Computed values

BeHg₂SSe₂ (space group No. 44) | GGA-PBEsol | unit-cell volume 278.9 Å³ | number of atoms in the cell 12